formula  space group  case  functional  remark  maximum zone-center phonon frequency (no LO-TO splitting) [cm^-1]
tetragonal BaRuAs  P4/nmm  +2% equibiaxial strain in (001), other strain components zero  r2SCAN  without LO-TO splitting  250
cubic Cs2RbAsF6  Fm-3m  -  PBEsol  without LO-TO splitting  473